Calculated properties

We ran PBEsol on SrBi2ZrO6 (space group R3) (at 6 GPa) (remark: without LO-TO splitting) and found that its top zone-centre optical mode is 632 cm⁻¹.

We ran r2SCAN on antiperovskite Ca$_3$OSn (-4.5% uniaxial strain along [111], other dimensions held) (remark: without LO-TO splitting) and found that its top zone-centre optical mode is 332 cm⁻¹.

When monoclinic BaF$_5$NW (space group #4) is calculated with HSE06 (remark: without LO-TO splitting), the top zone-centre optical mode is 1056 cm⁻¹.

We ran PET-MAD-S 1.6 (machine-learned potential) on tetragonal Ge$_3$Mo$_4$V (space group #140) (remark: without LO-TO splitting) and found that its top zone-centre optical mode is 337 cm⁻¹.